Calculated properties

- WPt2 [Immm], -2.25% uniaxial strain along [100], other dimensions held: hybrid DFT (HSE06) lowest zone-centre optic mode frequency (negative when imaginary) 118.2 cm^-1
- ilmenite-type LiTaO3 [R-3]: DFT (r2SCAN) lowest zone-centre optic mode frequency (negative when imaginary) 119.8 cm^-1
- HfZr$_3$SeTe$_7$ [Pm]: r2SCAN+D3(BJ) lowest zone-centre optic mode frequency (negative when imaginary) 22.64 cm^-1
- Hg$_6$S$_2$Se$_3$Te [P3m1]: PET-OMat-S (machine-learned potential) lowest zone-centre optic mode frequency (negative when imaginary) 16.68 cm^-1
- PdAg$_2$ [P$\bar{3}$m1]: DFT (PBEsol) lowest zone-centre optic mode frequency (negative when imaginary) 73.14 cm^-1
- RbHgAlF$_6$ [P312], at the lattice parameters of RbHgGaF$_6$: HISS+SOC lowest zone-centre optic mode frequency (negative when imaginary) 62.01 cm^-1
- Zr$_2$VAl$_3$ [R$\bar{3}$m], -1.2% axial strain in the [0001] direction: DFT (r2SCAN) lowest zone-centre optic mode frequency (negative when imaginary) 142.9 cm^-1
- HgGeF$_6$ [R$\bar{3}$]: DFT (r2SCAN) lowest zone-centre optic mode frequency (negative when imaginary) 100.6 cm^-1
- ordered MgZr$_{0.5}$Ti$_{0.5}$ [P4mm]: hybrid DFT (HSE06) lowest zone-centre optic mode frequency (negative when imaginary) 119.4 cm^-1
- ScO$_2$ [P$\bar{1}$], +2% axial strain in the [001] direction: MACE-MPA-0 (machine-learned potential) lowest zone-centre optic mode frequency (negative when imaginary) 78.92 cm^-1
- Pb$_4$SnS$_3$Se$_2$ [I4mm]: PET-OMAD-S (machine-learned potential) lowest zone-centre optic mode frequency (negative when imaginary) 21.51 cm^-1
- rutile SnO$_2$ [P4$_2$/mnm], +1.5% (100) biaxial strain: DFT (PBEsol) lowest zone-centre optic mode frequency (negative when imaginary) 110.4 cm^-1